Sr2HfIrO6 in #225
functional: HSE
computed energy gap for one spin direction: 4.09 eV

Ba3Pt2O9 in R-3c
functional: HSE
computed energy gap for one spin direction: 3.96 eV

KZn3(CO3)4 in #155
functional: HSE
computed energy gap for one spin direction: 6.58 eV

CsCu2TcCl8 in #12
functional: HSE
computed energy gap for one spin direction: 3.33 eV

Ba2MnInSe5 in #36
functional: HSE
computed energy gap for one spin direction: 2.01 eV

Cu3MoTe4 in #215
functional: HSE
computed energy gap for one spin direction: 1.55 eV

Na2LiMnAs2 in #72
functional: HSE
computed energy gap for one spin direction: 1.88 eV

SrRhO3 in #63
functional: HSE
computed energy gap for one spin direction: 3.09 eV

CsRb4Zn3F12 in #229
functional: HSE
computed energy gap for one spin direction: 7.16 eV

BaCu4O4 in #125
functional: HSE
computed energy gap for one spin direction: 3.08 eV

Eu2BiS4 in #62
functional: HSE
computed energy gap for one spin direction: 2.44 eV

Ce4PaO10 in #139
functional: HSE
computed energy gap for one spin direction: 3.55 eV

NaTi2O4 in Pnma
functional: HSE
computed energy gap for one spin direction: 4.99 eV